DFT results

SrCo2FeP3O12 (Imma, No. 74), at 600 K by r2SCAN+U => lattice thermal conductivity along the a axis within a single 100 nm grain 1.8 W m-1 K-1, lattice contribution to the thermal conductivity along b within one grain of size 100 nm 1.7 W m-1 K-1, lattice thermal conductivity along the c axis within a single 100 nm grain 2.0 W m-1 K-1
chalcopyrite-type BeSiP2, at 600 K by DFT-r2SCAN => lattice thermal conductivity along the a axis within a single 100 nm grain 20 W m-1 K-1, lattice contribution to the thermal conductivity along b within one grain of size 100 nm 20 W m-1 K-1, lattice thermal conductivity along the c axis within a single 100 nm grain 19 W m-1 K-1
In5CuS8 (C2, No. 5), at 300 K by DFT-r2SCAN => lattice thermal conductivity along the a axis within a single 100 nm grain 2.3 W m-1 K-1, lattice contribution to the thermal conductivity along b within one grain of size 100 nm 2.8 W m-1 K-1, lattice thermal conductivity along the c axis within a single 100 nm grain 2.3 W m-1 K-1
Al5AgSe8 (P-42m, No. 111), at 600 K by r2SCAN+rVV10 => lattice thermal conductivity along the a axis within a single 100 nm grain 1.5 W m-1 K-1, lattice contribution to the thermal conductivity along b within one grain of size 100 nm 1.5 W m-1 K-1, lattice thermal conductivity along the c axis within a single 100 nm grain 0.32 W m-1 K-1
GaInBa2S5 (Cmc21, No. 36), at 300 K by r2SCAN+rVV10 => lattice thermal conductivity along the a axis within a single 100 nm grain 1.1 W m-1 K-1, lattice contribution to the thermal conductivity along b within one grain of size 100 nm 0.45 W m-1 K-1, lattice thermal conductivity along the c axis within a single 100 nm grain 0.63 W m-1 K-1
VSe3 (P21/m), at 600 K by r2SCAN+rVV10 => lattice thermal conductivity along the a axis within a single 100 nm grain 0.36 W m-1 K-1, lattice contribution to the thermal conductivity along b within one grain of size 100 nm 3.3 W m-1 K-1, lattice thermal conductivity along the c axis within a single 100 nm grain 0.41 W m-1 K-1
In4CdSb4Se (R3m, No. 160), at 300 K by r2SCAN+rVV10 => lattice thermal conductivity along the a axis within a single 100 nm grain 3.3 W m-1 K-1, lattice contribution to the thermal conductivity along b within one grain of size 100 nm 3.3 W m-1 K-1, lattice thermal conductivity along the c axis within a single 100 nm grain 2.2 W m-1 K-1
AlY3O6 (Cmc21, No. 36), at 600 K by DFT-r2SCAN => lattice thermal conductivity along the a axis within a single 100 nm grain 2.3 W m-1 K-1, lattice contribution to the thermal conductivity along b within one grain of size 100 nm 1.9 W m-1 K-1, lattice thermal conductivity along the c axis within a single 100 nm grain 2.9 W m-1 K-1
ordered Mg0.5Cd0.5Te0.25Se0.75 (C2, No. 5), at 300 K by r2SCAN+rVV10 => lattice thermal conductivity along the a axis within a single 100 nm grain 2.1 W m-1 K-1, lattice contribution to the thermal conductivity along b within one grain of size 100 nm 2.2 W m-1 K-1, lattice thermal conductivity along the c axis within a single 100 nm grain 2.2 W m-1 K-1
aluminium oxide (Al2O3) (C2/m, No. 12), at 300 K by DFT-r2SCAN => lattice thermal conductivity along the a axis within a single 100 nm grain 14 W m-1 K-1, lattice contribution to the thermal conductivity along b within one grain of size 100 nm 18 W m-1 K-1, lattice thermal conductivity along the c axis within a single 100 nm grain 8.8 W m-1 K-1
Zr3CrS8 (R-3m, No. 166), at 600 K by r2SCAN+rVV10 (remark: metallic, and in good metals electrons carry most of the heat; the lattice part leaves out scattering by electrons, so may be too high) => lattice thermal conductivity along the a axis within a single 100 nm grain 2.3 W m-1 K-1, lattice contribution to the thermal conductivity along b within one grain of size 100 nm 2.3 W m-1 K-1, lattice thermal conductivity along the c axis within a single 100 nm grain 0.77 W m-1 K-1
SrAl2SiO3N2 (P212121), at 300 K by DFT-r2SCAN => lattice thermal conductivity along the a axis within a single 100 nm grain 2.6 W m-1 K-1, lattice contribution to the thermal conductivity along b within one grain of size 100 nm 2.6 W m-1 K-1, lattice thermal conductivity along the c axis within a single 100 nm grain 1.9 W m-1 K-1
CmHCl2 (R3m, No. 160), at 300 K by r2SCAN+rVV10 => lattice thermal conductivity along the a axis within a single 100 nm grain 8.0 W m-1 K-1, lattice contribution to the thermal conductivity along b within one grain of size 100 nm 8.0 W m-1 K-1, lattice thermal conductivity along the c axis within a single 100 nm grain 0.62 W m-1 K-1
Mo7La7O30 (R-3, No. 148), at 300 K by r2SCAN+U => lattice thermal conductivity along the a axis within a single 100 nm grain 1.4 W m-1 K-1, lattice contribution to the thermal conductivity along b within one grain of size 100 nm 1.4 W m-1 K-1, lattice thermal conductivity along the c axis within a single 100 nm grain 2.0 W m-1 K-1
HgSrO2 (R-3m, No. 166), at 300 K by DFT-r2SCAN => lattice thermal conductivity along the a axis within a single 100 nm grain 5.3 W m-1 K-1, lattice contribution to the thermal conductivity along b within one grain of size 100 nm 5.3 W m-1 K-1, lattice thermal conductivity along the c axis within a single 100 nm grain 8.7 W m-1 K-1
PaS2I (Pmmn, No. 59), at 600 K by r2SCAN+rVV10 => lattice thermal conductivity along the a axis within a single 100 nm grain 2.2 W m-1 K-1, lattice contribution to the thermal conductivity along b within one grain of size 100 nm 1.7 W m-1 K-1, lattice thermal conductivity along the c axis within a single 100 nm grain 0.38 W m-1 K-1
MgSnN2 (I-42d), at 600 K by DFT-r2SCAN => lattice thermal conductivity along the a axis within a single 100 nm grain 10 W m-1 K-1, lattice contribution to the thermal conductivity along b within one grain of size 100 nm 10 W m-1 K-1, lattice thermal conductivity along the c axis within a single 100 nm grain 12 W m-1 K-1
matlockite-type bismuthyl chloride, at 300 K by r2SCAN+rVV10 => lattice thermal conductivity along the a axis within a single 100 nm grain 4.3 W m-1 K-1, lattice contribution to the thermal conductivity along b within one grain of size 100 nm 4.3 W m-1 K-1, lattice thermal conductivity along the c axis within a single 100 nm grain 0.91 W m-1 K-1
Nb2MnMg2O8 (C2/c, No. 15), at 600 K by r2SCAN+U => lattice thermal conductivity along the a axis within a single 100 nm grain 2.0 W m-1 K-1, lattice contribution to the thermal conductivity along b within one grain of size 100 nm 2.3 W m-1 K-1, lattice thermal conductivity along the c axis within a single 100 nm grain 3.0 W m-1 K-1
Ca3Si2As4 (C2/c, No. 15), at 300 K by DFT-r2SCAN => lattice thermal conductivity along the a axis within a single 100 nm grain 3.2 W m-1 K-1, lattice contribution to the thermal conductivity along b within one grain of size 100 nm 2.4 W m-1 K-1, lattice thermal conductivity along the c axis within a single 100 nm grain 3.0 W m-1 K-1
Ba2OI2 (Ibam), at 600 K by r2SCAN+rVV10 => lattice thermal conductivity along the a axis within a single 100 nm grain 0.34 W m-1 K-1, lattice contribution to the thermal conductivity along b within one grain of size 100 nm 0.36 W m-1 K-1, lattice thermal conductivity along the c axis within a single 100 nm grain 0.82 W m-1 K-1
Ga3FeLa4O12 (P-1, No. 2), at 600 K by r2SCAN+U => lattice thermal conductivity along the a axis within a single 100 nm grain 2.3 W m-1 K-1, lattice contribution to the thermal conductivity along b within one grain of size 100 nm 2.2 W m-1 K-1, lattice thermal conductivity along the c axis within a single 100 nm grain 2.0 W m-1 K-1
PdAlCrO6 (P42nm), at 600 K by DFT-r2SCAN => lattice thermal conductivity along the a axis within a single 100 nm grain 7.4 W m-1 K-1, lattice contribution to the thermal conductivity along b within one grain of size 100 nm 7.4 W m-1 K-1, lattice thermal conductivity along the c axis within a single 100 nm grain 8.7 W m-1 K-1
fergusonite terbium niobate, at 300 K by DFT-r2SCAN => lattice thermal conductivity along the a axis within a single 100 nm grain 3.8 W m-1 K-1, lattice contribution to the thermal conductivity along b within one grain of size 100 nm 3.0 W m-1 K-1, lattice thermal conductivity along the c axis within a single 100 nm grain 4.1 W m-1 K-1